DFT results

Calculations on F6LaNp [No. 44] with r2SCAN yield a size of the spin moment per neptunium atom with spin-orbit interaction included of 3.39 Bohr magnetons and a total spin mag. moment incl. SO coupling of 3.89 μB per formula unit.

With r2SCAN, we obtain for Co3Ir [No. 47] a size of the spin moment per cobalt atom with spin-orbit interaction included of 2.07 Bohr magnetons, a size of the spin moment per iridium atom with spin-orbit interaction included of 0.81 Bohr magnetons and a total spin mag. moment incl. SO coupling of 6.73 μB per formula unit.

Calculations on Ti6Fe5Pt [Cmmm] with r2SCAN yield a size of the spin moment per titanium atom with spin-orbit interaction included of 0.71 Bohr magnetons and a total spin mag. moment incl. SO coupling of 2.02 μB per formula unit.

Calculations on Cl4Cs2I2W [No. 139] with r²SCAN+U+rVV10 yield a size of the spin moment per tungsten atom with spin-orbit interaction included of 1.22 Bohr magnetons.

With r²SCAN+U, we obtain for K4O12Pu3Zn [No. 229] a size of the spin moment per plutonium atom with spin-orbit interaction included of 1.87 Bohr magnetons.

Calculations on CoNi2O6Sb [No. 1] with r²SCAN+U yield a size of the spin moment per nickel atom with spin-orbit interaction included of 1.66 Bohr magnetons, a size of the spin moment per cobalt atom with spin-orbit interaction included of 2.95 Bohr magnetons and a size of the spin moment per oxygen atom with spin-orbit interaction included of 0.14 Bohr magnetons.

With r2SCAN, we obtain for FeLa5Pb3 [No. 193] a size of the spin moment per lanthanum atom with spin-orbit interaction included of 0.14 Bohr magnetons, a size of the spin moment per iron atom with spin-orbit interaction included of 2.50 Bohr magnetons and a total spin mag. moment incl. SO coupling of 1.02 μB per formula unit.

With r²SCAN+rVV10, we obtain for Ba3PuTe4 [No. 65] a size of the spin moment per plutonium atom with spin-orbit interaction included of 5.25 Bohr magnetons and a total spin mag. moment incl. SO coupling of 5.64 μB per formula unit.

Calculations on Mn3Pt5 [No. 65] with r2SCAN yield a size of the spin moment per manganese atom with spin-orbit interaction included of 4.02 Bohr magnetons and a total spin mag. moment incl. SO coupling of 4.23 μB per formula unit.

Calculations on CsTaVS5 [P-1] with r²SCAN+rVV10 yield a size of the spin moment per vanadium atom with spin-orbit interaction included of 0.88 Bohr magnetons.

With r²SCAN+U, we obtain for Hf2O9Sr3V [No. 12] a size of the spin moment per vanadium atom with spin-orbit interaction included of 0.77 Bohr magnetons.

Calculations on Cl6CuU [No. 8] with r²SCAN+rVV10 yield a size of the spin moment per uranium atom with spin-orbit interaction included of 1.02 Bohr magnetons.

Calculations on FePt6Ta2 [No. 12] with r2SCAN yield a size of the spin moment per iron atom with spin-orbit interaction included of 2.75 Bohr magnetons.

With r²SCAN+rVV10, we obtain for Cl8EuPb3 [No. 166] a size of the spin moment per europium atom with spin-orbit interaction included of 6.76 Bohr magnetons and a total spin mag. moment incl. SO coupling of 6.88 μB per formula unit.

Calculations on CaF9Fr3Mn2 [No. 164] with r²SCAN+U yield a size of the spin moment per manganese atom with spin-orbit interaction included of 4.31 Bohr magnetons.

With r2SCAN, we obtain for Hf2MnZr [No. 123] a size of the spin moment per hafnium atom with spin-orbit interaction included of 0.19 Bohr magnetons and a size of the spin moment per manganese atom with spin-orbit interaction included of 3.61 Bohr magnetons.

With r2SCAN, we obtain for Cs2F6TlYb [No. 225] a size of the spin moment per ytterbium atom with spin-orbit interaction included of 0.88 Bohr magnetons and a total spin mag. moment incl. SO coupling of 0.92 μB per formula unit.

With r2SCAN, we obtain for AuNb6V [No. 65] a size of the spin moment per vanadium atom with spin-orbit interaction included of 0.49 Bohr magnetons and a total spin mag. moment incl. SO coupling of 0.58 μB per formula unit.

With r²SCAN+U, we obtain for Tl2Mn(H2P2O7)2·2H2O [No. 2] a size of the spin moment per manganese atom with spin-orbit interaction included of 4.28 Bohr magnetons and a total spin mag. moment incl. SO coupling of 5.00 μB per formula unit.

With r2SCAN, we obtain for IrNiRh2 [No. 12] a size of the spin moment per nickel atom with spin-orbit interaction included of 0.60 Bohr magnetons.

With r2SCAN, we obtain for PPu4S3 [No. 139] a size of the spin moment per plutonium atom with spin-orbit interaction included of 4.68 Bohr magnetons.

Calculations on Tl2AgCu2F7 [I4/mmm] with r²SCAN+U yield a size of the spin moment per copper atom with spin-orbit interaction included of 0.79 Bohr magnetons.

Calculations on Au4MnZn3 [No. 123] with r2SCAN yield a size of the spin moment per manganese atom with spin-orbit interaction included of 4.16 Bohr magnetons and a total spin mag. moment incl. SO coupling of 4.20 μB per formula unit.

With r²SCAN+U, we obtain for CoGd2O5Ra [No. 71] a size of the spin moment per gadolinium atom with spin-orbit interaction included of 6.83 Bohr magnetons and a size of the spin moment per cobalt atom with spin-orbit interaction included of 2.46 Bohr magnetons.

Calculations on SnTiZr3 [No. 14] with r2SCAN yield a size of the spin moment per titanium atom with spin-orbit interaction included of 0.91 Bohr magnetons.

Calculations on IrMn2O9Ra3 [No. 166] with r²SCAN+U yield a size of the spin moment per manganese atom with spin-orbit interaction included of 3.26 Bohr magnetons, a size of the spin moment per iridium atom with spin-orbit interaction included of 0.84 Bohr magnetons and a total spin mag. moment incl. SO coupling of 5.16 μB per formula unit.